Simulation summary

We ran r2SCAN+rVV10 on cubic Fr2KSbI6 (Fm-3m, cubic) and found that its electron DOS effective mass is 1.1 m_e, its effective density of states for electrons at T = 300 K is 2.8e+19 cm⁻³, its energy difference between the first and second conduction bands is 0.61 eV, its hole effective mass m_h* is 3.2 m_e, its hole density-of-states effective mass is 13 m_e and its 300 K effective density of valence-band states N_V is 1.2e+21 cm⁻³.

We ran r2SCAN meta-GGA on tetragonal RhPt6Ag (P4/mmm, tetragonal) and found that its shear modulus G is 78.5 GPa, its elastic modulus (E) is 212 GPa, its Poisson's ratio σ is 0.35, its ρ is 18.7 g cm⁻³, its bulk modulus is 237 GPa and its universal anisotropy index A^U is 0.37.

We ran DFT-LDA on tetragonal MnRu2PtNi4 (P4/mmm, tetragonal) (constrained to the MnCo2PtNi4 lattice) and found that its total magnetic moment per atom is 0.15 Bohr magnetons per atom.

We ran r2SCAN meta-GGA on monoclinic Ca2MgPuO6 (P2_1/c, monoclinic) and found that its local magnetic moment on Pu is 2.02 μ_B.

When a pair made of Zn-site Al and S-site Cl in sphalerite (ZnS) is calculated with r2SCAN meta-GGA (remark: Al_Zn–Cl_S(+2) is lower with its parts further apart), the pair binding energy for Al_Zn^{1+} + Cl_S^{1+} ⇌ (Al_Zn-Cl_S)^{2+} (isolated defects minus complex) is -0.64 eV.

When cubic Na6HgF8 (Fm-3m, cubic) is calculated with r2SCAN meta-GGA, the effective mass of electrons is 0.83 m_e.

We ran r2SCAN shifted to the HSE06 gap on orthorhombic ordered In0.5Al0.5N (Pna2_1, orthorhombic) and found that its refractive index n along [100] at λ = 589 nm is 2.32, its refractive index along the b axis at 589 nm is 2.37 and its n (E ∥ c, λ = 589 nm) is 2.39.

We ran DFT (PBEsol) on triclinic Zn3V2O8 (P-1, triclinic) and found that its average volume per atom is 12.3 Å³/atom.

When PtGe3S4Se2Te2 (P1) is calculated with HSE06+D3(BJ), the average volume per atom is 20.9 Å³/atom.

When orthorhombic Cs3Ag2O4 (Cmcm, orthorhombic) is calculated with HSE06 hybrid DFT, the calculated band gap is 2.05 eV.

We ran r2SCAN meta-GGA on FeNi5 (P-62m) and found that its total magnetic moment per atom is 1.05 Bohr magnetons per atom.

When rhombohedral Nb3C2 (R3m, rhombohedral) is calculated with r2SCAN meta-GGA, the phonon-limited basal-plane resistivity at 300 K is 27.94 μΩ·cm, the phonon-induced electrical resistivity in the c direction at 300 K is 44.51 μΩ·cm, the electron-phonon coupling constant λ is 0.607 and the electronic mean free path ℓ at 300 K is 4.341 nm.

When TaFe2Pt9 (P4/mmm) is calculated with r2SCAN meta-GGA, the magnitude of the spin contribution to the iron magnetic moment in the presence of SOC is 3.60 μ_B.

We ran r2SCAN+D3(BJ) on hexagonal TiGaB (P-6m2, hexagonal) and found that its density of electronic states g(E) within roughly 0.4 eV on either side of the Fermi level is 0.207 states/eV per atom.

We ran SCAN+rVV10 on the (010) surface of monoclinic MgY2Te4 (C2/m, monoclinic) (film thickness 6.4 Å) (remark: doubtful: it includes the strain energy of another functional's geometry) and found that its surface energy σ is 0.68 J/m².

We ran HSE06 hybrid DFT on orthorhombic K2Na3SiP3 (Pnma, orthorhombic) and found that its calculated band gap is 1.52 eV.

We ran r2SCAN meta-GGA on tetragonal NaCuO (I4/mmm, tetragonal) and found that its optical dielectric constant is 4.35, its ionic part of the relative permittivity is 2.05, its n is 2.09, its birefringence is 0.216, its reflectance R (hν < E_g) is 0.124 and its α_el is 5.62 Å³ per formula unit.

When NiFeS4 (P21/c) (at 300 K) is calculated with r2SCAN meta-GGA, the frequency ω at which the normalized cumulative κ_L of 100 nm grains reaches 50% is 133 cm-1 and the frequency ω at which the normalized cumulative κ_L of 100 nm grains reaches 90% is 268 cm-1.

We ran r2SCAN meta-GGA on monoclinic ordered TiTa0.5Nb0.5C2 (P2/m, monoclinic) and found that its wavelength at the reflectance minimum is 610 nm and its reflectivity at the bottom of the spectral dip is 32 %.

When W on Ta's site in AgCu2TaSe4 (P-42m) is calculated with r2SCAN+rVV10 with HSE06 band edges, the zero-phonon line (ZPL) for hole capture at q = 0 is 1.28 eV, the Franck–Condon relaxation energy on hole trapping by the 0 charge state is 0.05 eV, the PL peak position for radiative hole capture by the 0 charge state is 1.23 eV and the emission linewidth at 300 K for hole capture by the 0 charge state is 0.12 eV.

We ran DFT (PBEsol) on the (11-20) surface of trigonal Ti2AgAl3 (P3m1, trigonal) (film thickness 4.4 Å) and found that its work function Φ is 4.00 eV.

We ran r2SCAN shifted to the HSE06 gap on KFeNbSe3 (P21/m) and found that its n_∞ is 3.53, its optical dielectric constant is 12.4, its refractive index at 589 nm is 2.84, its long-wavelength refractive-index anisotropy is 1.388, its birefringence Δn at 589 nm is 0.361 and its direct absorption onset at α = 1 μm⁻¹ is 0.74 eV.

When monoclinic ordered CdS0.6Te0.4 (Cm, monoclinic) is calculated with optB88-vdW, the calculated E_LUMO − E_HOMO is 0.000 eV.

We ran r2SCAN meta-GGA on NbV3Ga2C2 (P3m1) and found that its shear modulus G is 123 GPa, its elastic modulus (E) is 302 GPa, its Poisson's ratio σ is 0.23, its ρ is 6.80 g cm⁻³, its bulk modulus is 186 GPa and its universal anisotropy index A^U is 0.20.